Calculated properties

[r2SCAN+U] CaYFe2O6 (Pmn2_1, #31): mean Bader charge (Ca) = 1.60 e, mean Bader charge (Y) = 2.25 e, mean Bader charge (Fe) = 1.92 e, mean Bader charge (O) = -1.28 e
[r2SCAN] Zr4PdN2 (Cmcm, #63): mean Bader charge (Zr) = 1.53 e, mean Bader charge (Pd) = -2.15 e, mean Bader charge (N) = -1.97 e
[r2SCAN+rVV10] FrTlS (Pnma, #62): mean Bader charge (Fr) = 0.77 e, mean Bader charge (Tl) = 0.35 e, mean Bader charge (S) = -1.12 e
[r2SCAN] PdAu5Zn8 (I-4, #82): mean Bader charge (Pd) = -0.53 e, mean Bader charge (Au) = -0.74 e, mean Bader charge (Zn) = 0.53 e